Crystal & Space group & System & Functional & Result \\
\hline
β-Si3N4 & P63/m & Tl on Si's site & the study of a defect (r2SCAN, against HSE06's band edges, with one trapped carrier's self-interaction removed) & defect formation energy at mid-gap under the most favorable growth conditions 5.21 eV \\
Cs2S2 & Immm & interstitial H & the study of a defect (r2SCAN+rVV10, against HSE06's band edges) & defect formation energy at mid-gap under the most favorable growth conditions 0.80 eV; formation energy of interstitial H⁺ with the Fermi level at the valence band maximum 0.76 eV \\